Ca2Pt3CuAs4 in P-4m2 by r²SCAN => interband contribution to ε2 at 3 eV 8.7, interband contribution to ε2 at 5 eV 7.2
CsRuHBr6 in P-1 by r2SCAN+rVV10 => energy offset ΔE to the next same-spin valence band 0.21 eV